Calculated properties

| Formula | Space group | Method | Result |
|---|---|---|---|
| silver antimony disulfide (AgSbS2) | Cm | DFT-HSE06 | cell volume V (8 atoms) 187.9 Å³ |
| Ni2In-type MnPtGa | - | DFT-r2SCAN | cell volume V 90.60 Å³; number of atoms in the cell 6 |
| YPt2In5 | Immm | DFT-r2SCAN | cell volume V (Z = 2) 355.4 Å³ |
| GaAlBN3 | P21 | DFT-r2SCAN | cell volume V 244.8 Å³; number of atoms in the cell 24 |
| C12H12F4CuN2 | P-1 | rVV10 | cell volume V 285.5 Å³; number of formula units Z 1 |
| In2NpBr8 | C2/m | r2SCAN+rVV10 | cell volume V (Z = 2) 817.5 Å³; volume per atom 37.16 Å³ |
| ordered GaP0.75As0.25 | P3m1 | DFT-HSE06 | cell volume V 168.1 Å³; number of atoms in the cell 8; volume per atom 21.01 Å³ |
| HgGaAlTeS2Se | P1 | PBEsol+D3(BJ) | cell volume V 168.0 Å³; number of formula units Z 1 |
| Li2SeO4·H2O | P21 | DFT-PBE | cell volume V 237.8 Å³; number of formula units Z 2 |
| RbInO | C2/m | optB86b-vdW | cell volume V 295.8 Å³; number of atoms in the cell 12 |
| Ge2Si5 | R3m | DFT-PBE | cell volume V (hexagonal axes) 895.5 Å³; number of atoms in the cell 42 |
| V4AuC2S | P-6m2 | SevenNet-0 (machine-learned potential) | cell volume V (Z = 1) 96.02 Å³ |
| CrTa3Se6 | P6322 | DFT-r2SCAN | cell volume V 404.4 Å³; number of atoms in the cell 20; volume per atom 20.22 Å³ |
| rock-salt PbTe | Fm-3m | PET-OMat-S (machine-learned potential) | cell volume V (8 atoms) 283.9 Å³ |
| TiSe2Cl2 | P-1 | HSE06+D3 | cell volume V (Z = 2) 236.6 Å³ |
| Be3InPSb2 | P-6m2 | MACE-MPA-0 (machine-learned potential) | cell volume V (Z = 1) 138.8 Å³ |